First-principles data

Formula  Space group  Case  Theory  Cleavage energy E_cl [J/m^2]
SnSSe  C2/m, monoclinic  nanosheet, thickness of 3 layers  PET-MAD-S 1.6+D3(BJ) (machine-learned potential)  0.32
Hf2SnS6 (hafnium tin sulfide)  C2/m, monoclinic  nanosheet, 1L nanosheet  r²SCAN+D3(BJ)  0.30
InTeI  P21/c  sheet, 2 layers  PET-OMAD-S+D3(BJ) (machine-learned potential)  0.42
HfSnS4 (hafnium tin sulfide)  C2/m, monoclinic  nanosheet, thickness of 2 layers  PBE+D3(BJ)  0.36
Bi2Sb4Te9  C2/m, monoclinic  nanosheet, 1L nanosheet  PBE+D3(BJ)  0.45
AlGa2N3 (aluminum gallium nitride)  Fmm2, orthorhombic  nanosheet, thickness of 3 layers  r²SCAN+rVV10  0.45
MoSeTe  Pnma, orthorhombic  nanosheet, 1L nanosheet  PET-OMat-S+D3(BJ) (machine-learned potential)  0.54
InGaSe2  Cm  sheet, 2 layers  PBE+D3(BJ)  0.32